Calculated properties

We ran r2SCAN shifted to the HSE06 gap on Ga₂AuAgS₄ (I4̄) and found that its n_∞ is 2.60, its ion-clamped dielectric constant is 6.75, its real part of the complex refractive index at 589 nm is 2.86, its long-wavelength birefringence is 0.071, its Δn at 589 nm is 0.189 and its photon energy hν at the 1 per micron onset of direct absorption is 1.72 eV. When HfNa₈Sb₄ (Fd3̄m) is calculated with r2SCAN+rVV10 shifted to the HSE06 gap, the n_∞ is 2.62, the ion-clamped dielectric constant is 6.89, the real part of the complex refractive index at 589 nm is 3.30, the photon energy hν at the 1 per micron onset of direct absorption is 2.21 eV, the calculated absorption onset energy minus bandgap is 0.28 eV and the photon energy hν at the 10 per micron onset of direct absorption is 2.39 eV. We ran r2SCAN+rVV10 shifted to the HSE06 gap on Ga₂HgTeS₃ (P1) and found that its n_∞ is 2.63, its ion-clamped dielectric constant is 6.93, its real part of the complex refractive index at 589 nm is 2.92, its long-wavelength birefringence is 0.106, its Δn at 589 nm is 0.179 and its photon energy hν at the 1 per micron onset of direct absorption is 2.28 eV. We ran r2SCAN+rVV10 shifted to the HSE06 gap on TaCuK₂Se₄ (Fddd) and found that its n_∞ is 2.29, its ion-clamped dielectric constant is 5.23, its real part of the complex refractive index at 589 nm is 2.46, its long-wavelength birefringence is 0.177, its Δn at 589 nm is 0.236 and its Abbe no. is 8.7.